## CsRb2KCl4 (space group P2/m)
r2SCAN+rVV10 results
energy above hull: 28 meV/atom
cohesive energy: 3.35 eV/atom
density: 2.82 g/cm³

## Rb2MnBrCl5 (space group I4mm)
r2SCAN+U+rVV10 results
energy above hull: 21 meV/atom
density: 3.34 g/cm³

## LiGa3I4 (space group I4/mmm)
r2SCAN+rVV10 results
energy above hull: 117 meV/atom
cohesive energy: 2.59 eV/atom
density: 4.59 g/cm³
formation energy with spin-orbit coupling: -0.514 eV/atom

## Rb4SmTm3Se8 (space group R-3m)
r2SCAN+rVV10 results
energy above hull: 4 meV/atom
density: 5.70 g/cm³

## Li4CuO3 (space group Cc)
r2SCAN meta-GGA results
energy above hull: 75 meV/atom
cohesive energy: 3.98 eV/atom
density: 2.98 g/cm³

## Cs2PbICl3 (space group I4mm)
r2SCAN+rVV10 results
energy above hull: 22 meV/atom
cohesive energy: 3.24 eV/atom
density: 4.09 g/cm³
formation energy with spin-orbit coupling: -1.765 eV/atom

## FrCa(CO3)F (space group P-62m)
r2SCAN meta-GGA results
energy above hull: 0.0 meV/atom
density: 4.88 g/cm³
formation energy with spin-orbit coupling: -2.577 eV/atom

## C24H20BrNO3 (space group P1)
r2SCAN+rVV10 results
energy above hull: 223 meV/atom
cohesive energy: 5.14 eV/atom
density: 1.53 g/cm³

## Ra2ZrTiO6 (space group Fm-3m)
r2SCAN meta-GGA results
energy above hull: 9 meV/atom
cohesive energy: 6.43 eV/atom
density: 8.02 g/cm³
formation energy with spin-orbit coupling: -3.395 eV/atom

## LiGaW2O8 (space group P2/c)
r2SCAN meta-GGA results
energy above hull: 7 meV/atom
cohesive energy: 5.90 eV/atom
density: 7.39 g/cm³
formation energy with spin-orbit coupling: -2.296 eV/atom

## Y3Au3Sb4 (space group I-43d)
r2SCAN meta-GGA results
energy above hull: 0.0 meV/atom
cohesive energy: 4.21 eV/atom
density: 9.18 g/cm³
formation energy with spin-orbit coupling: -0.949 eV/atom
experiment: density = 9.35 g/cm³ (directly measured density)

## Rb3V2F7 (space group I4/mmm)
r2SCAN+U results
energy above hull: 0.0 meV/atom
density: 4.20 g/cm³

## Ba2CuMn2F14 (space group C2/c)
r2SCAN+U results
energy above hull: 58 meV/atom
density: 4.37 g/cm³

## BaSr2ZnO4 (space group Cmcm)
r2SCAN meta-GGA results
energy above hull: 23 meV/atom
cohesive energy: 4.90 eV/atom
density: 5.48 g/cm³

## In2NpCl8 (space group C2/m)
r2SCAN+rVV10 results
energy above hull: 155 meV/atom
cohesive energy: 3.54 eV/atom
density: 3.81 g/cm³

## Pb2MgCl6 (space group P42/mnm)
r2SCAN+rVV10 results
energy above hull: 76 meV/atom
cohesive energy: 3.41 eV/atom
density: 4.18 g/cm³
formation energy with spin-orbit coupling: -1.572 eV/atom

## TlPbSCl (space group P3m1)
r2SCAN+rVV10 results
energy above hull: 65 meV/atom
cohesive energy: 3.34 eV/atom
density: 6.84 g/cm³
formation energy with spin-orbit coupling: -0.779 eV/atom

## V4OF11 (space group P1)
r2SCAN+U results
energy above hull: 1 meV/atom
density: 3.56 g/cm³

## CuMg2GaS4 (space group I-42m)
r2SCAN meta-GGA results
energy above hull: 38 meV/atom
cohesive energy: 3.90 eV/atom
density: 3.13 g/cm³

## C14H17N3O5 (space group P-1)
r2SCAN+rVV10 results
energy above hull: 168 meV/atom
cohesive energy: 4.86 eV/atom
density: 1.50 g/cm³

## Cs3KMg2I8 (space group P-3m1)
r2SCAN+rVV10 results
energy above hull: 61 meV/atom
cohesive energy: 2.82 eV/atom
density: 3.68 g/cm³
formation energy with spin-orbit coupling: -1.478 eV/atom

## CaFeV(P2O7)2 (space group P1)
r2SCAN+U results
energy above hull: 19 meV/atom
density: 3.12 g/cm³

## LiBrF6 (space group C2/m)
r2SCAN+rVV10 results
energy above hull: 58 meV/atom
cohesive energy: 2.57 eV/atom
density: 3.42 g/cm³

## CuFeRh4Se8 (space group F-43m)
r2SCAN meta-GGA results
energy above hull: 0.0 meV/atom
cohesive energy: 4.10 eV/atom
density: 6.96 g/cm³